Simulation summary

Ru9Sb8Zn7 (Fm-3m, No. 225), dilute Al dopant by r2SCAN meta-GGA (remark: it replaces Zn) => enthalpy of dissolution per solute atom at saturation 0.17 eV, volume change 0.7 Å³ per solute atom
Pd7Se2 (P2_1/c, No. 14), dilute Hf dopant by r2SCAN meta-GGA (remark: it replaces Se) => enthalpy of dissolution per solute atom at saturation 1.39 eV, volume change 5.0 Å³ per solute atom